Crystal & Symmetry & Case & Theory & Result \\
\hline
GeH$_2$ClI & Pna2$_1$ & at 4 GPa & HSE06+D3 & volume 19.0 Å³/atom \\
SrB$_2$H$_6$ & R3m & - & HSE06 hybrid DFT & theoretical least direct gap 5.63 eV; theoretical band gap with spin-orbit coupling 5.62 eV \\
Co5Ge & P-3m1 & at 5 GPa & HSE06 hybrid DFT & theoretical band gap 0.00 eV \\
ordered In$_{0.25}$Al$_{0.75}$As & P$\bar{4}$3m & As$_{\mathrm{Al}}$, in the growth that favours it most & r²SCAN with HSE06 band edges & formation energy with Fermi level at valence band top (charge +2) 0.02 eV; formation energy with Fermi level at valence band top (charge +1) 0.52 eV; formation energy with Fermi level at valence band top (charge 0) 1.47 eV; formation energy with Fermi level at valence band top (charge -1) 3.51 eV; formation energy with Fermi level at valence band top (charge -2) 5.67 eV \\
BaTiCuAs$_2$ & I$\bar{4}$m2 & - & r2SCAN meta-GGA & reflectance (450 nm) 38 %; reflectance (550 nm) 36 %; reflectance (633 nm) 32 %; reflectance (650 nm) 32 % \\
BaSnRuO6 & P-31c & - & r2SCAN meta-GGA & energy above hull 86 meV/atom; cohesive energy 4.93 eV/atom; density 5.36 g/cm³; formation energy with spin-orbit coupling -1.745 eV/atom \\
melilite-type Nd$_2$Be$_2$SiO$_7$ & - & at 600 K & r2SCAN meta-GGA & lattice thermal conductivity within one 100 nm grain (a) 3.5 W/(m K); lattice thermal conductivity within one 100 nm grain (b) 3.5 W/(m K); lattice thermal conductivity within one 100 nm grain (c) 2.6 W/(m K) \\
Sc$_6$Ru$_5$Zn & Immm & - & r2SCAN meta-GGA & nearest neighbours (Sc–Ru) 2.74 Å; nearest neighbours (Sc–Zn) 2.83 Å \\
ScCoC2 & P4/nmm & (111) surface, ending in C over ScC & r2SCAN meta-GGA & work function 3.94 eV \\
HfZrGa & Fmmm & - & r2SCAN meta-GGA & volume 19.9 Å³/atom \\
MnCoCuZn & F$\bar{4}$3m & - & r2SCAN meta-GGA & states at the Fermi level 0.28 per eV per atom \\
MgBe$_2$Te$_2$Se & P3m1 & - & HSE06 hybrid DFT & theoretical band gap 2.76 eV \\